Calculated properties

Y4Ni4Al (space group C2/m, no. 12) by r2SCAN => density of states at the Fermi energy 0.79 per eV per atom